{"compound": "MgWMo₂Se₆", "space_group": "Cmcm, No. 63", "method": "r²SCAN+rVV10", "cell volume [Å³]": 830.8, "number of formula units Z": 4}
{"compound": "Hg4Zn2Se3Te3", "space_group": "Pm", "method": "Stillinger-Weber (force field)", "cell volume [Å³]": 346.5, "number of atoms in the cell": 12, "volume per atom [Å³]": 28.88}
{"compound": "Ir₄PbGe₃", "space_group": "Pm, No. 6", "method": "PBEsol", "cell volume [Å³]": 135.0, "number of atoms in the cell": 8, "volume per atom [Å³]": 16.88}
{"compound": "RuPt4Ni3Si4", "space_group": "Pm", "method": "SevenNet-0 (machine-learned potential)", "cell volume (Z = 1) [Å³]": 158.6}
{"compound": "Co4Au5In", "space_group": "P4/mmm", "method": "MACE-MPA-0 (machine-learned potential)", "cell volume [Å³]": 157.6, "number of formula units Z": 1, "volume per atom [Å³]": 15.76}
{"compound": "Mg2AuGaSe4", "space_group": "I-42m", "method": "MS1", "cell volume (Z = 2) [Å³]": 406.2}
{"compound": "ordered Hf₂.₅Ti₀.₅MoGa₂", "space_group": "Cm, No. 8", "method": "r²SCAN", "cell volume (24 atoms) [Å³]": 425.7}
{"compound": "BaPbI", "space_group": "R3̄m, No. 166", "method": "r²SCAN+rVV10", "cell volume (hexagonal axes, 18 atoms) [Å³]": 781.2, "volume per atom [Å³]": 43.40}
{"compound": "MnCo₂", "space_group": "Fd3̄m, No. 227", "method": "r²SCAN+rVV10", "cell volume [Å³]": 290.4, "number of formula units Z": 8}
{"compound": "In2BiSbS6", "space_group": "Pmn21", "method": "r²SCAN", "cell volume [Å³]": 492.1, "number of atoms in the cell": 20}
{"compound": "VTaMoC₃", "space_group": "P3m1, No. 156", "method": "SevenNet-l3i5 (machine-learned potential)", "cell volume (6 atoms) [Å³]": 61.72, "volume per atom [Å³]": 10.29}
{"compound": "CuNiTe₂", "space_group": "P3̄m1, No. 164", "method": "r²SCAN", "cell volume [Å³]": 77.56, "number of atoms in the cell": 4, "volume per atom [Å³]": 19.39}